Simulation summary

rhombohedral Ge₃Hf₂Na₄O₁₂ [R3̄c] was studied in r²SCAN shifted to the HSE06 gap, where its onset of direct absorption at 1 per μm equals 6.07 eV, its theoretical onset above band gap equals 0.54 eV, its onset of direct absorption at 10 per μm equals 6.68 eV, its direct absorption at 589 nm equals 0.00 per μm and its efficiency of an ideal solar cell 0.5 μm thick by direct absorption equals 0.0 %.

trigonal Cl₈Cs₃Mg₂Rb [P3̄m1] was studied in r²SCAN+rVV10 shifted to the HSE06 gap, where its onset of direct absorption at 1 per μm equals 6.39 eV, its theoretical onset above band gap equals 0.09 eV, its onset of direct absorption at 10 per μm equals 7.49 eV, its direct absorption at 589 nm equals 0.00 per μm and its efficiency of an ideal solar cell 0.5 μm thick by direct absorption equals 0.0 %.

Within r²SCAN+rVV10 shifted to the HSE06 gap, monoclinic C₁₁H₁₀N₂O₂ [Cc] is found to have an onset of direct absorption at 1 per μm of 4.24 eV, a theoretical onset above band gap of 0.06 eV, an onset of direct absorption at 10 per μm of 5.17 eV, a direct absorption at 589 nm of 0.00 per μm and an efficiency of an ideal solar cell 0.5 μm thick by direct absorption of 0.0 %.

Within r²SCAN+rVV10 shifted to the HSE06 gap, BaSn2Cl6 [C2/m] is found to have an onset of direct absorption at 1 per μm of 4.03 eV, a theoretical onset above band gap of 0.05 eV, an onset of direct absorption at 10 per μm of 4.12 eV, a direct absorption at 589 nm of 0.00 per μm and an efficiency of an ideal solar cell 0.5 μm thick by direct absorption of 0.0 %.

monoclinic AlCNa₂O₇P [P2₁/m] was studied in r²SCAN shifted to the HSE06 gap, where its onset of direct absorption at 1 per μm equals 7.97 eV, its theoretical onset above band gap equals 0.85 eV, its onset of direct absorption at 10 per μm equals 8.77 eV, its direct absorption at 589 nm equals 0.00 per μm and its efficiency of an ideal solar cell 0.5 μm thick by direct absorption equals 0.0 %.

Within r²SCAN+rVV10 shifted to the HSE06 gap, triclinic C₅H₁₄Cl₂N₂O₃Pt [P1̄] is found to have an onset of direct absorption at 1 per μm of 4.65 eV, a theoretical onset above band gap of 0.62 eV, an onset of direct absorption at 10 per μm of 5.05 eV, a direct absorption at 589 nm of 0.00 per μm and an efficiency of an ideal solar cell 0.5 μm thick by direct absorption of 0.0 %.

hexagonal BO₇PZn₃ [P6̄] was studied in r²SCAN shifted to the HSE06 gap, where its onset of direct absorption at 1 per μm equals 6.09 eV, its theoretical onset above band gap equals 0.91 eV, its onset of direct absorption at 10 per μm equals 7.14 eV, its direct absorption at 589 nm equals 0.00 per μm and its efficiency of an ideal solar cell 0.5 μm thick by direct absorption equals 0.0 %.

monoclinic CuF₈Sb₂ [C2/m] was studied in r²SCAN+rVV10 shifted to the HSE06 gap, where its onset of direct absorption at 1 per μm equals 3.59 eV, its theoretical onset above band gap equals 0.03 eV, its onset of direct absorption at 10 per μm equals 3.87 eV, its direct absorption at 589 nm equals 0.00 per μm and its efficiency of an ideal solar cell 0.5 μm thick by direct absorption equals 0.8 %.

Within r²SCAN shifted to the HSE06 gap, RbSbB2O6 [Cc] is found to have an onset of direct absorption at 1 per μm of 5.49 eV, a theoretical onset above band gap of 0.62 eV, an onset of direct absorption at 10 per μm of 6.12 eV, a direct absorption at 589 nm of 0.00 per μm and an efficiency of an ideal solar cell 0.5 μm thick by direct absorption of 0.0 %.

C14H14CuN8O12 [P-1] was studied in r²SCAN+rVV10 shifted to the HSE06 gap, where its onset of direct absorption at 1 per μm equals 3.84 eV, its theoretical onset above band gap equals 0.47 eV, its onset of direct absorption at 10 per μm equals 4.28 eV, its direct absorption at 589 nm equals 0.00 per μm and its efficiency of an ideal solar cell 0.5 μm thick by direct absorption equals 0.3 %.

orthorhombic AgCuO₄P [Pbca] was studied in r²SCAN shifted to the HSE06 gap, where its onset of direct absorption at 1 per μm equals 3.18 eV, its theoretical onset above band gap equals 0.03 eV, its onset of direct absorption at 10 per μm equals 3.24 eV, its direct absorption at 589 nm equals 0.00 per μm and its efficiency of an ideal solar cell 0.5 μm thick by direct absorption equals 2.9 %.

Within r²SCAN+rVV10 shifted to the HSE06 gap, RbNa2YCl6 [R3] is found to have an onset of direct absorption at 1 per μm of 6.75 eV, a theoretical onset above band gap of 0.01 eV, an onset of direct absorption at 10 per μm of 6.83 eV, a direct absorption at 589 nm of 0.00 per μm and an efficiency of an ideal solar cell 0.5 μm thick by direct absorption of 0.0 %.

Within r²SCAN shifted to the HSE06 gap, orthorhombic Lu₂O₅Ti [Cmcm] is found to have an onset of direct absorption at 1 per μm of 5.01 eV, a theoretical onset above band gap of 0.21 eV, an onset of direct absorption at 10 per μm of 5.21 eV, a direct absorption at 589 nm of 0.00 per μm and an efficiency of an ideal solar cell 0.5 μm thick by direct absorption of 0.0 %.

Within r²SCAN+U shifted to the HSE06 gap, monoclinic LiMn₂O₁₀P₃ [P2₁/m] is found to have an onset of direct absorption at 1 per μm of 6.39 eV, a theoretical onset above band gap of 0.72 eV, an onset of direct absorption at 10 per μm of 7.60 eV, a direct absorption at 589 nm of 0.00 per μm and an efficiency of an ideal solar cell 0.5 μm thick by direct absorption of 0.0 %.

Tutton salt Tl₂Mg(SO₄)₂·6H₂O was studied in r²SCAN shifted to the HSE06 gap, where its onset of direct absorption at 1 per μm equals 6.29 eV, its theoretical onset above band gap equals 0.19 eV, its onset of direct absorption at 10 per μm equals 6.62 eV, its direct absorption at 589 nm equals 0.00 per μm and its efficiency of an ideal solar cell 0.5 μm thick by direct absorption equals 0.0 %.

orthorhombic C₉H₁₃NO₃S₂ [Pmn2₁] was studied in r²SCAN+rVV10 shifted to the HSE06 gap, where its onset of direct absorption at 1 per μm equals 5.15 eV, its theoretical onset above band gap equals 0.60 eV, its onset of direct absorption at 10 per μm equals 5.31 eV, its direct absorption at 589 nm equals 0.00 per μm and its efficiency of an ideal solar cell 0.5 μm thick by direct absorption equals 0.0 %.

Within r²SCAN shifted to the HSE06 gap, monoclinic GaO₃Sb [Cc] is found to have an onset of direct absorption at 1 per μm of 4.33 eV, a theoretical onset above band gap of 0.91 eV, an onset of direct absorption at 10 per μm of 4.63 eV, a direct absorption at 589 nm of 0.00 per μm and an efficiency of an ideal solar cell 0.5 μm thick by direct absorption of 0.1 %.

monoclinic C₁₂H₈CuN₁₀ [P2₁/c] was studied in r²SCAN+rVV10 shifted to the HSE06 gap, where its onset of direct absorption at 1 per μm equals 4.44 eV, its theoretical onset above band gap equals 0.44 eV, its onset of direct absorption at 10 per μm equals 5.22 eV, its direct absorption at 589 nm equals 0.00 per μm and its efficiency of an ideal solar cell 0.5 μm thick by direct absorption equals 0.0 %.

Within r²SCAN+rVV10 shifted to the HSE06 gap, orthorhombic (NH₄)₄P₄S₈·2H₂O [Pbam] is found to have an onset of direct absorption at 1 per μm of 3.73 eV, a theoretical onset above band gap of 0.16 eV, an onset of direct absorption at 10 per μm of 4.02 eV, a direct absorption at 589 nm of 0.00 per μm and an efficiency of an ideal solar cell 0.5 μm thick by direct absorption of 0.5 %.

Within r²SCAN+rVV10 shifted to the HSE06 gap, TlCu2Br3 [Cmcm] is found to have an onset of direct absorption at 1 per μm of 3.40 eV, a theoretical onset above band gap of 0.23 eV, an onset of direct absorption at 10 per μm of 3.73 eV, a direct absorption at 589 nm of 0.00 per μm and an efficiency of an ideal solar cell 0.5 μm thick by direct absorption of 1.6 %.

Within r²SCAN shifted to the HSE06 gap, orthorhombic BaO₄Tb₂ [Pnma] (remark: 4f levels left out) is found to have an onset of direct absorption at 1 per μm of 5.30 eV, a theoretical onset above band gap of 0.58 eV, an onset of direct absorption at 10 per μm of 6.38 eV, a direct absorption at 589 nm of 0.00 per μm and an efficiency of an ideal solar cell 0.5 μm thick by direct absorption of 0.0 %.

Within r²SCAN+rVV10 shifted to the HSE06 gap, monoclinic C₈H₂₂I₆N₂Pb [P2₁/c] is found to have an onset of direct absorption at 1 per μm of 2.81 eV, a theoretical onset above band gap of 0.01 eV, an onset of direct absorption at 10 per μm of 3.55 eV, a direct absorption at 589 nm of 0.00 per μm and an efficiency of an ideal solar cell 0.5 μm thick by direct absorption of 6.4 %.

monoclinic C₉H₆N₂O₃ [P2₁/c] was studied in r²SCAN+rVV10 shifted to the HSE06 gap, where its onset of direct absorption at 1 per μm equals 3.10 eV, its theoretical onset above band gap equals 0.08 eV, its onset of direct absorption at 10 per μm equals 3.43 eV, its direct absorption at 589 nm equals 0.00 per μm and its efficiency of an ideal solar cell 0.5 μm thick by direct absorption equals 3.3 %.

tetragonal AgLiO₂Pr₂Se₂ [P4̄m2] was studied in r²SCAN shifted to the HSE06 gap (remark: 4f levels left out), where its onset of direct absorption at 1 per μm equals 2.89 eV, its theoretical onset above band gap equals 0.04 eV, its onset of direct absorption at 10 per μm equals 3.69 eV, its direct absorption at 589 nm equals 0.00 per μm and its efficiency of an ideal solar cell 0.5 μm thick by direct absorption equals 5.7 %.